{"formula": "alpha-arsenic telluride", "sg": "C2/m", "xc": "PBE0", "volume of the unit cell (20 atoms) [Å³]": 609.2, "volume per atom [Å³]": 30.46}
{"formula": "CdTiO2S", "sg": "P4/mmm", "xc": "SevenNet-0 (machine-learned potential)", "volume of the unit cell [Å³]": 73.75, "number of formula units Z": 1}
{"formula": "ZnTi3Nb2O12 (zinc titanium niobium oxide)", "sg": "Cmmm", "xc": "DFT (r2SCAN)", "volume of the unit cell (36 atoms) [Å³]": 392.4}
{"formula": "cadmium polonide", "sg": "F-43m", "xc": "hybrid DFT (HSE06)", "volume of the unit cell (8 atoms) [Å³]": 308.3, "volume per atom [Å³]": 38.54}
{"formula": "theta-alumina", "xc": "rev-vdW-DF2", "volume of the unit cell (20 atoms) [Å³]": 190.6, "volume per atom [Å³]": 9.530}
{"formula": "hcp niobium", "xc": "DFT (r2SCAN)", "volume of the unit cell (2 atoms) [Å³]": 37.01, "volume per atom [Å³]": 18.50}
{"formula": "FeAl6Ge2 (iron aluminum germanide)", "sg": "P-62m", "xc": "hybrid DFT (HSE06)", "volume of the unit cell [Å³]": 142.0, "number of formula units Z": 1}
{"formula": "half-Heusler ZrCoAs", "xc": "r²SCAN-L", "volume of the unit cell [Å³]": 197.6, "number of formula units Z": 4}
{"formula": "Na3LiMn2O6 (sodium lithium manganese oxide)", "sg": "C2/m", "xc": "r²SCAN+U", "volume of the unit cell [Å³]": 236.9, "number of formula units Z": 2}
{"formula": "V2CO", "sg": "I4_1/amd", "xc": "SG4", "volume of the unit cell [Å³]": 143.2, "number of atoms in the cell": 16}
{"formula": "anti-Ruddlesden-Popper Sr4P2O", "sg": "I4/mmm", "xc": "SevenNet-l3i5 (machine-learned potential)", "volume of the unit cell (Z = 2) [Å³]": 375.0}
{"formula": "tetragonal SrSnO3", "sg": "I4/mcm", "xc": "rigid-ion Morse (force field)", "volume of the unit cell (Z = 4) [Å³]": 267.6}
{"formula": "Nb-V-Sn compound NbV2Sn", "sg": "Ama2", "xc": "DFT-PBEsol", "volume of the unit cell [Å³]": 255.4, "number of formula units Z": 4}
{"formula": "Nb2PdGa", "sg": "P4/mmm", "xc": "DFT (r2SCAN)", "volume of the unit cell (4 atoms) [Å³]": 64.68}
{"formula": "Pt-Co-Pd compound Pt5Co4Pd", "sg": "P4/m", "xc": "MACE-MPA-0 (machine-learned potential)", "volume of the unit cell (Z = 1) [Å³]": 142.2}
{"formula": "CdPt3O6 (cadmium platinum oxide)", "sg": "Cmmm", "xc": "DFT (r2SCAN)", "volume of the unit cell (20 atoms) [Å³]": 234.8}